DFT results

Holes in Sc3GaO6 in Cmc21 was studied in r2SCAN+SOC, where its peak relaxation-time-normalized power factor at room temperature equals 8.2 ×10¹⁰ W/(m K² s), its peak relaxation-time-normalized power factor at 600 K equals 25 ×10¹⁰ W/(m K² s) and its peak relaxation-time-normalized power factor at 900 K equals 35 ×10¹⁰ W/(m K² s).
N-type conduction in NiHf$_{2}$S$_{4}$ in Cm, #8 was studied in HSE06+SOC, where its peak relaxation-time-normalized power factor at room temperature equals 16 ×10¹⁰ W/(m K² s), its peak relaxation-time-normalized power factor at 600 K equals 36 ×10¹⁰ W/(m K² s) and its peak relaxation-time-normalized power factor at 900 K equals 60 ×10¹⁰ W/(m K² s).
N-type conduction in CaGeF$_{6}$ in Fm$\bar{3}$m, #225 was studied in HSE06+SOC, where its peak relaxation-time-normalized power factor at room temperature equals 3.3 ×10¹⁰ W/(m K² s), its peak relaxation-time-normalized power factor at 600 K equals 9.2 ×10¹⁰ W/(m K² s) and its peak relaxation-time-normalized power factor at 900 K equals 16 ×10¹⁰ W/(m K² s).
Within r2SCAN+SOC, hole transport in BiWSbO$_{6}$ in C2, #5 is found to have a peak relaxation-time-normalized power factor at room temperature of 9.3 ×10¹⁰ W/(m K² s), a peak relaxation-time-normalized power factor at 600 K of 14 ×10¹⁰ W/(m K² s) and a peak relaxation-time-normalized power factor at 900 K of 17 ×10¹⁰ W/(m K² s).
N-type conduction in trigonal yttrium oxyfluoride was studied in r2SCAN+SOC, where its peak relaxation-time-normalized power factor at room temperature equals 18 ×10¹⁰ W/(m K² s), its peak relaxation-time-normalized power factor at 600 K equals 34 ×10¹⁰ W/(m K² s) and its peak relaxation-time-normalized power factor at 900 K equals 47 ×10¹⁰ W/(m K² s).
N-type conduction in Sr$_{2}$LaSbO$_{6}$ in P2$_{1}$/c, #14 was studied in r2SCAN+SOC, where its peak thermoelectric power factor per relaxation time at room temperature for a thermopower magnitude of 100 μV/K or more equals 7.4 ×10¹⁰ W/(m K² s).
N-type conduction in CdBeS$_{2}$ in I$\bar{4}$2d, #122 was studied in HSE06+SOC, where its peak relaxation-time-normalized power factor at room temperature equals 2.1 ×10¹⁰ W/(m K² s), its peak relaxation-time-normalized power factor at 600 K equals 5.9 ×10¹⁰ W/(m K² s) and its peak relaxation-time-normalized power factor at 900 K equals 13 ×10¹⁰ W/(m K² s).
Hole transport in Ba$_{2}$Ge in Pnma, #62 was studied in r2SCAN+SOC (remark: The undoped crystal's own electrons and holes change the coefficient by 10 μV/K or more up to 10¹⁸ per cm³ at 300 K, up to 10¹⁹ at 600 K and up to 10²⁰ at 900 K, and the second set's often at heavier doping and lower temperature too. Those values, of which some even have their sign reversed, hang on the gap, and on giving electrons and holes the same relaxation time. r2SCAN usually makes a gap too narrow. HSE06 gives these bands a gap of 0.33 eV), where its peak thermoelectric power factor per relaxation time at room temperature for a thermopower magnitude of 100 μV/K or more equals 4.0 ×10¹⁰ W/(m K² s).
Within r2SCAN+SOC, hole transport in AuInTe$_{2}$ in I$\bar{4}$2m, #121 is found to have a peak relaxation-time-normalized power factor at room temperature of 22 ×10¹⁰ W/(m K² s), a peak relaxation-time-normalized power factor at 600 K of 37 ×10¹⁰ W/(m K² s) and a peak relaxation-time-normalized power factor at 900 K of 42 ×10¹⁰ W/(m K² s).
Holes in Y3Ag3SnS8 in R-3m was studied in HSE06+SOC, where its peak relaxation-time-normalized power factor at room temperature equals 22 ×10¹⁰ W/(m K² s), its peak relaxation-time-normalized power factor at 600 K equals 41 ×10¹⁰ W/(m K² s) and its peak relaxation-time-normalized power factor at 900 K equals 60 ×10¹⁰ W/(m K² s).
N-type conduction in Ti$_{3}$SnO$_{8}$ in Immm, #71 was studied in HSE06+SOC, where its peak thermoelectric power factor per relaxation time at room temperature for a thermopower magnitude of 100 μV/K or more equals 10 ×10¹⁰ W/(m K² s).
Within HSE06+SOC, n-type conduction in Ag$_{3}$HfF$_{7}$ in Cm, #8 is found to have a peak relaxation-time-normalized power factor at room temperature of 3.4 ×10¹⁰ W/(m K² s), a peak relaxation-time-normalized power factor at 600 K of 9.4 ×10¹⁰ W/(m K² s) and a peak relaxation-time-normalized power factor at 900 K of 17 ×10¹⁰ W/(m K² s).
Within HSE06+SOC, hole transport in Ca$_{4}$TiN$_{4}$ in P$\bar{1}$, #2 is found to have a peak relaxation-time-normalized power factor at room temperature of 8.9 ×10¹⁰ W/(m K² s).
Hole transport in BaAg$_{2}$SiSe$_{4}$ in I$\bar{4}$2m, #121 was studied in r2SCAN+SOC (remark: The undoped crystal's own electrons and holes change the coefficient by 10 μV/K or more up to 10¹⁸ per cm³ at 900 K, and the second set's often at heavier doping and lower temperature too. Those values hang on the gap, and on giving electrons and holes the same relaxation time. r2SCAN usually makes a gap too narrow. HSE06 gives these bands a gap of 1.21 eV), where its peak relaxation-time-normalized power factor at room temperature equals 2.8 ×10¹⁰ W/(m K² s), its peak relaxation-time-normalized power factor at 600 K equals 10 ×10¹⁰ W/(m K² s) and its peak relaxation-time-normalized power factor at 900 K equals 20 ×10¹⁰ W/(m K² s).
Within r2SCAN+SOC, n-type conduction in Ba$_{3}$P$_{14}$ in P2$_{1}$/c, #14 is found to have a peak relaxation-time-normalized power factor at room temperature of 14 ×10¹⁰ W/(m K² s), a peak relaxation-time-normalized power factor at 600 K of 23 ×10¹⁰ W/(m K² s) and a peak relaxation-time-normalized power factor at 900 K of 27 ×10¹⁰ W/(m K² s).
Within r2SCAN+SOC, hole transport in Sc$_{2}$W$_{3}$O$_{12}$ (scandium tungstate) in Pbcn, #60 (remark: The holes are so heavy that they may hop rather than move in bands, which the calculation assumes) is found to have a peak relaxation-time-normalized power factor at room temperature of 5.4 ×10¹⁰ W/(m K² s), a peak relaxation-time-normalized power factor at 600 K of 6.4 ×10¹⁰ W/(m K² s) and a peak relaxation-time-normalized power factor at 900 K of 6.8 ×10¹⁰ W/(m K² s).
Hole transport in CaHfSiO$_{5}$ in C2/c, #15 was studied in r2SCAN+SOC, where its peak relaxation-time-normalized power factor at room temperature equals 30 ×10¹⁰ W/(m K² s), its peak relaxation-time-normalized power factor at 600 K equals 35 ×10¹⁰ W/(m K² s) and its peak relaxation-time-normalized power factor at 900 K equals 37 ×10¹⁰ W/(m K² s).
Within HSE06+SOC, hole transport in alpha-zirconium nitride iodide is found to have a peak relaxation-time-normalized power factor at room temperature of 17 ×10¹⁰ W/(m K² s), a peak relaxation-time-normalized power factor at 600 K of 50 ×10¹⁰ W/(m K² s) and a peak relaxation-time-normalized power factor at 900 K of 82 ×10¹⁰ W/(m K² s).
Within r2SCAN+SOC, hole transport in C$_{18}$H$_{12}$N$_{6}$O$_{4}$Zn in C2, #5 (remark: The holes are so heavy that they may hop rather than move in bands, which the calculation assumes) is found to have a peak relaxation-time-normalized power factor at room temperature of 3.0 ×10¹⁰ W/(m K² s), a peak relaxation-time-normalized power factor at 600 K of 4.5 ×10¹⁰ W/(m K² s) and a peak relaxation-time-normalized power factor at 900 K of 5.4 ×10¹⁰ W/(m K² s).
Hole transport in ZnGa$_{2}$Te$_{3}$Se in P1, #1 was studied in r2SCAN+SOC, where its peak thermoelectric power factor per relaxation time at room temperature for a thermopower magnitude of 100 μV/K or more equals 4.7 ×10¹⁰ W/(m K² s) and its peak thermoelectric power factor per relaxation time at 600 K for a thermopower magnitude of 100 μV/K or more equals 22 ×10¹⁰ W/(m K² s).
N-type conduction in CdZn$_{2}$Te$_{3}$ in Cc, #9 was studied in HSE06+SOC, where its peak relaxation-time-normalized power factor at room temperature equals 1.3 ×10¹⁰ W/(m K² s), its peak relaxation-time-normalized power factor at 600 K equals 4.1 ×10¹⁰ W/(m K² s) and its peak relaxation-time-normalized power factor at 900 K equals 15 ×10¹⁰ W/(m K² s).
Within r2SCAN+SOC, hole transport in Hg$_{5}$Se$_{4}$S in R3m, #160 (remark: The undoped crystal's own electrons and holes change the coefficient by 10 μV/K or more up to 10¹⁹ per cm³ at 300 K, up to 10²⁰ at 600 K and up to 10²⁰ at 900 K, and the second set's often at heavier doping and lower temperature too. Those values, of which some even have their sign reversed, hang on the overlap, and on giving electrons and holes the same relaxation time. r2SCAN can close a real gap) is found to have a peak thermoelectric power factor per relaxation time at room temperature for a thermopower magnitude of 100 μV/K or more of 3.2 ×10¹⁰ W/(m K² s) and a peak thermoelectric power factor per relaxation time at 600 K for a thermopower magnitude of 100 μV/K or more of 19 ×10¹⁰ W/(m K² s).
Within r2SCAN+SOC, hole transport in Sr$_{2}$Ti$_{3}$O$_{8}$ in C2/m, #12 is found to have a peak relaxation-time-normalized power factor at room temperature of 13 ×10¹⁰ W/(m K² s), a peak relaxation-time-normalized power factor at 600 K of 23 ×10¹⁰ W/(m K² s) and a peak relaxation-time-normalized power factor at 900 K of 27 ×10¹⁰ W/(m K² s).
N-type conduction in LaAsTe in Pnma, #62 was studied in HSE06+SOC, where its peak thermoelectric power factor per relaxation time at room temperature for a thermopower magnitude of 100 μV/K or more equals 3.6 ×10¹⁰ W/(m K² s) and its peak thermoelectric power factor per relaxation time at 600 K for a thermopower magnitude of 100 μV/K or more equals 16 ×10¹⁰ W/(m K² s).